DFT results

At the r2SCAN+rVV10 level, RbLaCdTe3 (space group No. 63) shows a formation energy from the elements of -1.34 eV per atom.
At the r²SCAN level, RbYTeSe (space group R3m) shows a formation energy from the elements of -1.83 eV per atom.
According to PET-OMat-S (machine-learned potential), CoPtNi (space group No. 156) has a cell volume per atom of 12.8 Å3/atom.
According to rigid-ion Morse (force field), CaGe4O9 (space group No. 5) (+1% biaxial strain in the (010) plane, other dimensions held) has a strain energy per atom of 2.367 meV per atom and a ⟨σ_∥⟩ (tension positive) of 2.896 GPa.
According to r2SCAN+rVV10 with HSE06 band edges, C on As's site in LaAs2 (space group P21/c) (site 4e at 0.28 0.62 0.45) has a zero-phonon line for hole capture in charge state -1 of 0.22 eV, a Franck–Condon shift for hole capture at charge -1 of 0.14 eV, an average phonon energy for hole capture in charge state -1 of 18 meV, a Huang–Rhys factor (lower bound) for hole capture in the -1 charge state of 7.8 and a classical barrier ΔE_b for non-radiative hole capture in the -1 charge state of 0.01 eV.
At the r²SCAN level, the TaVB4 (11-20) surface (space group No. 191) (7.6 Å film) shows a surface energy γ of 2.79 J/m².
According to r2SCAN+rVV10, C8H12N6O4 (space group No. 14) has a n(N 2p) per atom summed over filled states of 3.6 and a centre of gravity of the occupied N 2p states with respect to the top of the valence band of -4.01 eV.
According to r2SCAN+rVV10, TiN(001) on top of BaF2(111) (fluorite type) (remark: this method failed a lab check: a work of adhesion's change between two substrates) has an ideal work of separation of 0.55 J/m², a min(W_sep, 2γ_metal) of 0.55 J/m² and an equilibrium wetting angle θ_eq of 134 deg.
At the r2SCAN+rVV10 level, Bi(01-12) [R-3m]/CuNbO3(110) [C2/m] (remark: this method failed a lab check: work of separation) shows an ideal work of separation of 0.49 J/m².
According to MACE-MPA-0 (machine-learned potential), scheelite lutetium niobate (space group No. 88) has a formation energy from the elements of -3.29 eV per atom.
At the r²SCAN level, Pd2Pt3Sb2 (space group No. 12) shows an electric field gradient V_zz at Pd of -4.71 ×10²¹ V/m², an EFG asymmetry parameter η at the Pd site of 0.56, a magnitude of the Pd quadrupole coupling constant of 75.1 MHz, a highest Pd NQR frequency of 21.4 MHz, an electric field gradient V_zz at Sb of -2.88 ×10²¹ V/m² and an EFG asymmetry parameter η at the Sb site of 0.50.
At the r²SCAN level, the 119Sn nuclear gamma resonance (NGR) spectrum of Ca2ZnSn2 (space group No. 12) shows an average Mössbauer isomer shift (IS) referenced to CaSnO3 or SnO2 of 1.90 mm/s.